Calculated properties

Crystal; Symmetry; Theory; Drude plasma frequency [eV]; Square root of the mean-square Fermi velocity [×10⁵ m/s]; λ × ρ_0 [×10⁻¹⁶ Ω m²]; Smallest intraband plasma frequency [eV]; Plasma frequency along the direction where it is highest [eV]; ρλ along the most favorable axis [×10⁻¹⁶ Ω m²]
Mg₃Rh₁₃; Amm2; r2SCAN meta-GGA; 2.94; 2.06; 13.4; 2.37; 3.73; 8.81
Pt₂AuZn₈; Immm; r2SCAN meta-GGA; 6.46; 9.77; 12.1; 5.17; 7.30; 10.3
Ti₂Ga₃Al; Cmmm; r2SCAN meta-GGA; 3.70; 4.77; 18.4; 3.08; 4.19; 14.0
Ti₃NbFe₄; P4/mmm; r2SCAN meta-GGA; 5.00; 4.43; 9.29; 4.74; 5.13; 8.77
ZrFeAs₂; P4/nmm; r2SCAN meta-GGA; 3.91; 4.63; 16.8; 1.50; 4.67; 11.8
Ca₃Pt₃CuAs₄; Pmmm; r2SCAN meta-GGA; 3.46; 6.23; 27.7; 3.27; 3.80; 23.0
CaHf₂N₃; P6₃/mmc; r2SCAN meta-GGA; 4.44; 7.22; 18.2; 3.33; 4.90; 14.9
Sr₂LaZn₂As₄; C2/m; r2SCAN+rVV10; 2.37; 4.40; 45.1; 0.27; 3.53; 23.8
Y₂MgC; P6₃/mmc; r2SCAN meta-GGA; 1.77; 2.60; 44.1; 1.39; 1.94; 40.0
Ti2Ni5Cu; I4/mmm; r2SCAN meta-GGA; 2.69; 1.59; 13.3; 2.64; 2.72; 13.1
Nb2NiSe4S2; C2/m; r2SCAN+rVV10; 1.95; 3.86; 52.8; 0.32; 3.16; 21.0
BaSrSb₄; Pm; r2SCAN+rVV10; 0.62; 3.09; 442; 0.40; 0.75; 330